crystal; space group; system; method; remark; result
zinc gallate; No. 74; Zn vacancy; r²SCAN with HSE06 band edges; further charges may be stable; "number of unpaired electrons in the 0 charge state 0.00; number of unpaired electrons in the -1 charge state 1; number of unpaired electrons in the -2 charge state 0.00"
PtIn6Ge2O9; Fm-3m; O vacancy, site 4b at 0.5 0.5 0.5; r²SCAN with HSE06 band edges; further charges may be stable; "number of unpaired electrons in the +2 charge state 0.00; number of unpaired electrons in the +1 charge state 1; number of unpaired electrons in the 0 charge state 0.00"